{"formula": "Li₂CoO₂", "sg": "#164", "xc": "r2SCAN+U", "volume of the unit cell (Z = 1) [Å³]": 42.75}
{"formula": "A15 V₃Sn", "sg": "#223", "xc": "optB88-vdW", "volume of the unit cell [Å³]": 121.0, "number of atoms in the cell": 8}
{"formula": "CdHgAsCl", "sg": "#160", "xc": "PET-MAD-S 1.6 (machine-learned potential)", "volume of the unit cell (hexagonal axes, Z = 3) [Å³]": 360.8}
{"formula": "TiSiC₂", "sg": "#160", "xc": "WC", "volume of the unit cell (hexagonal axes) [Å³]": 139.7, "number of formula units Z": 3}
{"formula": "Cr₂As₃", "sg": "#12", "xc": "r2SCAN", "volume of the unit cell [Å³]": 345.0, "number of formula units Z": 4}
{"formula": "TmEuPd2Ge4", "sg": "Immm", "xc": "PBE+U", "volume of the unit cell [Å³]": 649.6, "number of atoms in the cell": 32}
{"formula": "CsCl-type YAu", "xc": "PET-OMAD-S (machine-learned potential)", "volume of the unit cell (2 atoms) [Å³]": 44.64}
{"formula": "Sn₂ZnTe₃", "sg": "#164", "xc": "vdW-DF-cx", "volume of the unit cell [Å³]": 175.0, "number of formula units Z": 1, "volume per atom [Å³]": 29.17}
{"formula": "YCu₂Si", "sg": "#59", "xc": "r2SCAN", "volume of the unit cell [Å³]": 538.9, "number of atoms in the cell": 32}
{"formula": "palladium", "xc": "PBE", "volume of the unit cell [Å³]": 61.48, "number of atoms in the cell": 4}
{"formula": "YPdCu₂", "sg": "#225", "xc": "PET-OMAD-S (machine-learned potential)", "volume of the unit cell [Å³]": 255.9, "number of atoms in the cell": 16, "volume per atom [Å³]": 15.99}
{"formula": "NaCdCl₃", "sg": "#221", "xc": "WC", "volume of the unit cell (Z = 1) [Å³]": 134.4}
{"formula": "BaSr2LaO4", "sg": "Cm", "xc": "PBEsol", "volume of the unit cell (Z = 2) [Å³]": 280.6}
{"formula": "Ti₃S₄Te₂", "sg": "#156", "xc": "rev-vdW-DF2", "volume of the unit cell (Z = 1) [Å³]": 192.3}
{"formula": "HfWB₂", "sg": "#38", "xc": "MACE-MPA-0 (machine-learned potential)", "volume of the unit cell [Å³]": 91.58, "number of atoms in the cell": 8}
{"formula": "B6Bi", "sg": "R-3m", "xc": "r2SCAN", "volume of the unit cell (hexagonal axes, 42 atoms) [Å³]": 452.4, "volume per atom [Å³]": 10.77}
{"formula": "InBS₃", "sg": "#148", "xc": "r2SCAN+rVV10", "volume of the unit cell (hexagonal axes, Z = 6) [Å³]": 596.4}
{"formula": "In₂Al₂AsSb₃", "sg": "#115", "xc": "LDA", "volume of the unit cell (8 atoms) [Å³]": 231.7, "volume per atom [Å³]": 28.96}
{"formula": "KCdYF6", "sg": "P312", "xc": "optB88-vdW", "volume of the unit cell (Z = 1) [Å³]": 163.1, "volume per atom [Å³]": 18.12}
{"formula": "Yb₂Ni₄AsP₃", "sg": "#38", "xc": "GAM", "volume of the unit cell [Å³]": 277.5, "number of atoms in the cell": 20}
{"formula": "LiCuAsP₃", "sg": "#7", "xc": "r2SCAN+rVV10", "volume of the unit cell (Z = 2) [Å³]": 209.4}
{"formula": "HfTi₂VN₄", "sg": "#156", "xc": "revTPSS", "volume of the unit cell (8 atoms) [Å³]": 78.37, "volume per atom [Å³]": 9.796}
{"formula": "VRhNi₂", "sg": "#123", "xc": "r2SCAN+rVV10", "volume of the unit cell [Å³]": 46.71, "number of atoms in the cell": 4, "volume per atom [Å³]": 11.68}
{"formula": "Cd₂ZnTe₃", "sg": "#156", "xc": "bond-order (force field)", "volume of the unit cell [Å³]": 190.6, "number of atoms in the cell": 6}
{"formula": "TiGeSi", "sg": "#43", "xc": "r2SCAN", "volume of the unit cell [Å³]": 357.2, "number of atoms in the cell": 24, "volume per atom [Å³]": 14.88}
{"formula": "Sr₂HfZrO₆", "sg": "#87", "xc": "PBEsol", "volume of the unit cell [Å³]": 271.8, "number of formula units Z": 2}
{"formula": "Hf₂Zn₂Sn", "sg": "#65", "xc": "r2SCAN", "volume of the unit cell (10 atoms) [Å³]": 183.4, "volume per atom [Å³]": 18.34}
{"formula": "anti-CdI2-type dititanium monoxide", "sg": "#164", "xc": "PET-OMat-S (machine-learned potential)", "volume of the unit cell (3 atoms) [Å³]": 36.93}
{"formula": "InMo₃N₅", "sg": "#38", "xc": "r2SCAN", "volume of the unit cell [Å³]": 874.1, "number of atoms in the cell": 72, "volume per atom [Å³]": 12.14}
{"formula": "Zn₄SeS₃", "sg": "#215", "xc": "PBE", "volume of the unit cell [Å³]": 167.4, "number of formula units Z": 1}
{"formula": "BaPdCuAl", "sg": "#160", "xc": "PET-OMat-S (machine-learned potential)", "volume of the unit cell (hexagonal axes) [Å³]": 293.9, "number of atoms in the cell": 12}
{"formula": "NaBa₂MoO₆", "sg": "#225", "xc": "r2SCAN+U", "volume of the unit cell [Å³]": 583.2, "number of atoms in the cell": 40, "volume per atom [Å³]": 14.58}